formula & symmetry & system & method & result & expt. \\
\hline
PdCl2 & C2/m & - & rev-vdW-DF2 & crystallographic density D$_{x}$ 4.17 g/cm^3 & PdCl2 (rhombic, Pnnm): density 4 g/cm³ \\
Rb2Mn3Cl8 & P-3m1 & - & r2SCAN+rVV10 & crystallographic density D$_{x}$ 2.58 g/cm^3; ΔE vs. competing phases 123 meV/atom; atomization energy per atom 3.52 eV atom⁻¹ & - \\
Ba$_{4}$Mg$_{2}$Ta$_{2}$O$_{11}$ & No. 139 & no spin & DFT-r2SCAN & crystallographic density D$_{x}$ 6.96 g/cm^3; atomization energy per atom 6.26 eV atom⁻¹ & - \\
ZrNi$_{2}$Cu & No. 63 & - & DFT-r2SCAN & crystallographic density D$_{x}$ 8.52 g/cm^3; ΔE vs. competing phases 47 meV/atom; atomization energy per atom 5.03 eV atom⁻¹; DOS at the Fermi level 0.42 per eV per atom & - \\
iron(III) oxybromide (FeOBr) & No. 29 & - & r2SCAN+rVV10 & crystallographic density D$_{x}$ 3.90 g/cm^3; ΔE vs. competing phases 63 meV/atom; atomization energy per atom 4.29 eV atom⁻¹ & - \\
YbNiZnSi$_{2}$ & No. 119 & - & DFT-r2SCAN & crystallographic density D$_{x}$ 7.54 g/cm^3; ΔE vs. competing phases 30 meV/atom; atomization energy per atom 4.09 eV atom⁻¹; DOS at the Fermi level 0.57 per eV per atom & - \\
In$_{2}$AlF$_{5}$ & No. 123 & - & DFT-r2SCAN & crystallographic density D$_{x}$ 4.05 g/cm^3; ΔE vs. competing phases 92 meV/atom; atomization energy per atom 4.38 eV atom⁻¹ & - \\
monoclinic Pt$_{3}$Si & - & - & DFT-r2SCAN & crystallographic density D$_{x}$ 17.10 g/cm^3; ΔE vs. competing phases 46 meV/atom; atomization energy per atom 5.96 eV atom⁻¹; DOS at the Fermi level 0.16 per eV per atom & density 17.56 g/cm³ (α, low-temperature, GePt3 type) \\
BaFe$_{2}$Al$_{6}$Si$_{3}$ & No. 191 & - & DFT-r2SCAN & crystallographic density D$_{x}$ 4.09 g/cm^3; ΔE vs. competing phases -5 meV/atom; atomization energy per atom 4.21 eV atom⁻¹; DOS at the Fermi level 0.14 per eV per atom & - \\
CrOsO$_{4}$ & No. 14 & - & r2SCAN+U & crystallographic density D$_{x}$ 8.13 g/cm^3; ΔE vs. competing phases 8 meV/atom; DOS at the Fermi level 0.18 per eV per atom & - \\
K$_{2}$NbS$_{3}$ & No. 12 & - & DFT-r2SCAN & crystallographic density D$_{x}$ 2.72 g/cm^3; ΔE vs. competing phases 35 meV/atom; atomization energy per atom 4.24 eV atom⁻¹ & - \\
potassium hexaiodotechnetate(IV) (K$_{2}$TcI$_{6}$) & No. 87 & - & r2SCAN+rVV10 & crystallographic density D$_{x}$ 4.54 g/cm^3; atomization energy per atom 2.81 eV atom⁻¹ & - \\
TlLaO3 & R-3 & - & DFT-r2SCAN & crystallographic density D$_{x}$ 8.14 g/cm^3; atomization energy per atom 5.07 eV atom⁻¹ & - \\
CsLiMnO3 & Pmma & - & r2SCAN+U & crystallographic density D$_{x}$ 4.55 g/cm^3 & - \\
KLiHgS$_{2}$ & No. 156 & - & DFT-r2SCAN & crystallographic density D$_{x}$ 4.39 g/cm^3; ΔE vs. competing phases 15 meV/atom; atomization energy per atom 2.76 eV atom⁻¹ & - \\
Ca$_{3}$Mg$_{5}$Si$_{4}$O$_{16}$ & No. 6 & - & DFT-r2SCAN & crystallographic density D$_{x}$ 3.09 g/cm^3; ΔE vs. competing phases 12 meV/atom; atomization energy per atom 5.99 eV atom⁻¹ & - \\